DFT results

We ran r²SCAN on a (1 1 0) slab of ScZrRuIr (space group F-43m) (film 6.8 angstroms in thickness) and found that its surface energy is 2.23 J/m2.

When the (101) surface of Sr2Pd (space group I4/mcm) (10.1 Å film) is calculated with r2SCAN+SOC (remark: doubtful: it includes the strain energy of another functional's geometry), the surface energy is 0.49 J/m2.

When a (2 0 -1) slab of NaCuSiS3 (space group Cc) is calculated with r²SCAN, the surface energy is 0.38 J/m2.

When the (110) surface of In2AlI5 (space group C2/m) is calculated with r²SCAN, the surface energy is 0.05 J/m2.

When a (0 1 3) slab of RbPrZnS3 (space group Pnma) is calculated with r2SCAN+rVV10, the surface energy is 0.55 J/m2.

We ran HSE06 on a (1 1 0) slab of half-Heusler LuPtSb (film 9.1 angstroms in thickness) (remark: doubtful: it includes the strain energy of another functional's geometry) and found that its surface energy is 1.29 J/m2.

When a (1 0 1) slab of B27-TiB (outermost layer Ti, subsurface Ti and B) is calculated with r²SCAN, the surface energy is 3.22 J/m2.

We ran r²SCAN on a (2 1 1) slab of Ce3N4 (space group I-43d) and found that its surface energy is 1.16 J/m2.

We ran r²SCAN on a (1 -1 0) slab of CsK4BaMg8Ga8(NO)F48·2H2O (space group P1) and found that its surface energy is 0.53 J/m2.

When a (1 0 2) slab of Sc4Ir3Zn (space group I4/mmm) is calculated with r²SCAN, the surface energy is 1.75 J/m2.

We ran r²SCAN on a (2 1 1) slab of Ca2AlCrO5 (space group Ima2) and found that its surface energy is 1.65 J/m2.

We ran r2SCAN+rVV10 on the (100) surface of Ag2InGaTe4 (space group I-4) (remark: perhaps lowered by a distortion) and found that its surface energy is 0.61 J/m2.